First-principles data

When rhenium telluride (ReTe₂) [P1̄] is calculated with r2SCAN+rVV10, the hole effective mass mh* at 14° to the [011̄] axis is 0.41 m_e, the mh* (14° from a) is 0.84 m_e and the hole effective mass mh* at 24° to the [11̄1̄] axis is 1.4 m_e. We ran r2SCAN+U on lithium niobium vanadium oxide (Li₃Nb₂VO₆) [C2/m] and found that its hole mass 14° off the ab-plane normal is 2.0 m_e, its hole mass along the b-axis is 2.8 m_e and its mh* (14° from a) is 15 m_e. We ran r2SCAN on BaC₂O₆Sr [C2/c] and found that its hole mass along the b-axis is 2.2 m_e, its m*h (∥ [101]) is 2.4 m_e and its hole effective mass mh* at 14° to the [101̄] axis is 13 m_e. We ran r2SCAN+U on CoO₅SrTe [C2/c] and found that its effective mass of holes normal to the (100) plane is 9.9 m_e, its hole mass along the b-axis is 22 m_e and its effective hole mass along the crystallographic c axis is 47 m_e. When BaYAuSeS2 [Cmcm] is calculated with r2SCAN+rVV10, the a-axis hole effective mass is 0.56 m_e, the effective hole mass along the crystallographic c axis is 0.88 m_e and the hole mass along the b-axis is 7.5 m_e. We ran r2SCAN+rVV10 on C₉H₁₉NO₇ [P1] and found that its hole effective mass at 16° from the a* axis is 14 m_e and its hole effective mass mh* at 13° to the [11̄1] axis is 31 m_e. When Cr₂O₁₃P₄ [P2₁/c] is calculated with r2SCAN+U, the hole mass along the b-axis is 4.1 m_e and the mh* (4° from a) is 27 m_e. We ran r2SCAN on rubidium yttrium niobium oxide (Rb₃YNb₂O₈) [P3̄m1] and found that its ab-plane hole mass is 4.2 m_e and its effective hole mass along the crystallographic c axis is 3.9 m_e.